CdMgLi [Pnma, orthorhombic] by r²SCAN => α_sol (flat surface) 25 %, quasi-static Q_LSPR (−ε_1/ε_2) at 250 nm 2.77, optical reflectivity at a wavelength of 250 nm 76 %, visible light transmission (VLT) at 10 nm film thickness 17 %, difference in reflectivity between polarization directions at a wavelength of 250 nm 3 points
Th6C [C2/m, monoclinic] by r²SCAN => α_sol (flat surface) 25 %, quasi-static Q_LSPR (−ε_1/ε_2) at 633 nm 0.57, optical reflectivity at a wavelength of 633 nm 72 %, visible light transmission (VLT) at 10 nm film thickness 13 %, difference in reflectivity between polarization directions at a wavelength of 633 nm 2 points, second-largest principal plasma energy ħω_p as a fraction of the largest 0.97